{"formula": "Bi2MgHfO6", "sg": "P21/c", "case": "Hf 4f7/2 core level", "xc": "DFT-HSE06", "binding energy E_B (E_VBM = 0) [eV]": 13.96}
{"formula": "Ba2AgAuP2", "sg": "P-6m2, hexagonal", "xc": "r2SCAN+rVV10", "N(E_F) including spin-orbit coupling [per eV per atom]": 0.017}
{"formula": "GaAl3B2N6", "sg": "P3m1, trigonal", "case": "pressure: 10 GPa", "xc": "PET-OMat-S (machine-learned potential)", "atomic volume [Å³ per atom]": 9}
{"formula": "W3Mn3C", "sg": "Fd-3m, cubic", "case": "double counting: fixed, bands: pbesol, kelvin: 600", "xc": "PBEsol+DMFT at 600 K with a fixed double counting, paramagnetic", "DMFT-calculated electronic gap of the paramagnet [eV]": 0.0, "DMFT mass enhancement": 1.90, "Sommerfeld constant per formula unit calculated within DMFT [mJ/(mol K²)]": 27.7, "largest long-lived local moment along one axis in paramagnetic DMFT [μ_B]": 0.98, "highest DMFT-calculated instantaneous local moment along the quantization axis [μ_B]": 2.30}